Simulation summary

Task: estimate the r2SCAN result for Sc6RuAl3 [P21/m].
Answer: cell volume V 396.0 Å³ and number of atoms in the cell 20

Q: What does PBE+U give for La2Cu2Cr3O10 [I4/mmm]?
A: The unit cell volume is 390.7 Å³ and the number of atoms in the cell is 34.

Q: What does MACE-MPA-0 (machine-learned potential) give for TiBaO$_2$Te [I4mm]?
A: The cell volume V (10 atoms) is 191.2 Å³.

Task: estimate the r²SCAN+rVV10 result for BiBe$_3$Hf$_2$ [R-3m].
Answer: unit cell volume (hexagonal axes, 36 atoms) 614.2 Å³

Q: What does r²SCAN+D3(BJ) give for IrTeI [P3m1]?
A: The volume of the unit cell (3 atoms) is 83.38 Å³.

Task: estimate the PBE+D3(BJ) result for Ge4S7Se [P3m1].
Answer: unit-cell volume (12 atoms) 236.9 Å³ and volume per atom 19.74 Å³

Task: estimate the vdW-DF-C09 result for Ti5AlSiC3 [R3m].
Answer: volume of the unit cell (hexagonal axes, Z = 3) 379.1 Å³

Q: What does LDA give for AlAuSe$_2$ [R-3m]?
A: The cell volume V (hexagonal axes, 12 atoms) is 264.4 Å³.

Q: What does r²SCAN+D3(BJ)-ATM give for aluminum orthophosphate [P2$_1$]?
A: The unit-cell volume (Z = 2) is 177.9 Å³.

Q: What does r²SCAN+U give for Mn$_3$F$_8$ [P-1]?
A: The unit cell volume (11 atoms) is 147.9 Å³.

Task: estimate the r²SCANh result for HgZn3O4 [Pmn21].
Answer: cell volume V 207.4 Å³, number of atoms in the cell 16 and volume per atom 12.96 Å³

Q: What does r2SCAN give for Cd$_4$Si$_3$GeN$_8$ [P1]?
A: The cell volume (16 atoms) is 195.4 Å³ and the volume per atom is 12.21 Å³.

Task: estimate the r2SCAN result for TcSc$_2$O$_5$ [C2/c].
Answer: cell volume (Z = 4) 359.0 Å³

Task: estimate the SevenNet-0 (machine-learned potential) result for Hf3ZrN4 [Pm-3m].
Answer: cell volume V 94.70 Å³ and number of formula units Z 1

Q: What does r2SCAN give for MgPdCuIn [F-43m]?
A: The volume of the conventional unit cell (16 atoms) is 258.9 Å³.

Task: estimate the PBEsol result for YCuO3 [R-3c].
Answer: unit cell volume (hexagonal axes, 30 atoms) 315.2 Å³

Q: What does PBEsol give for L12 AuPd$_3$?
A: The unit cell volume (4 atoms) is 60.71 Å³.

Q: What does SOGGA give for ZrSe [P4/nmm]?
A: The cell volume V is 77.44 Å³ and the number of atoms in the cell is 4.

Task: estimate the r²SCAN+rVV10 result for Be$_4$MgSe$_2$S$_3$ [Imm2].
Answer: conventional cell volume 338.0 Å³ and number of atoms in the cell 20

Task: estimate the PET-OMat-S (machine-learned potential) result for Mg2HgZnSeTe3 [Pmm2].
Answer: volume of the unit cell 256.6 Å³, number of formula units Z 1 and volume per atom 32.07 Å³

Q: What does PBEsol give for CdTaScAs [Pmmn]?
A: The volume of the conventional unit cell is 160.1 Å³ and the number of formula units Z is 2.

Q: What does rVV10 give for Nb$_2$S [P4/nmm]?
A: The unit cell volume is 107.7 Å³ and the number of formula units Z is 2.

Task: estimate the HSE06 result for Ta$_3$LaO$_9$ [P2$_1$/m].
Answer: cell volume (Z = 2) 385.1 Å³

Task: estimate the r2SCAN result for Be$_2$Ca$_3$Si$_2$B$_{12}$ [I4/mmm].
Answer: cell volume 437.8 Å³ and number of atoms in the cell 38

Q: What does LDA give for PtCoO2 [R-3m]?
A: The volume of the unit cell (hexagonal axes) is 118.4 Å³ and the number of formula units Z is 3.

Q: What does r2SCAN give for GaCd$_2$CuS$_4$ [I-4]?
A: The unit cell volume is 347.5 Å³ and the number of atoms in the cell is 16.

Task: estimate the HSE06 result for BaEuRu2Ir2Ge4 [C222].
Answer: unit cell volume 392.5 Å³ and number of formula units Z 2

Q: What does r²SCAN+U give for MoY$_3$O$_6$ [R-3]?
A: The unit cell volume (hexagonal axes, Z = 6) is 853.2 Å³.

Q: What does r2SCAN give for La3CrWO6S3 [P63/m]?
A: The unit cell volume is 429.8 Å³ and the number of formula units Z is 2.

Task: estimate the PET-OMat-S+D3(BJ) (machine-learned potential) result for CoCu$_4$Si$_2$S$_7$ [C2] (remark: not the ground state).
Answer: unit cell volume (28 atoms) 479.0 Å³

Q: What does r2SCAN give for Sc3PtC4 [Immm]?
A: The cell volume (Z = 2) is 188.3 Å³.

Q: What does r2SCAN give for CoCrVTa [I4/mmm] (remark: doubtful)?
A: The volume of the conventional unit cell (16 atoms) is 216.7 Å³.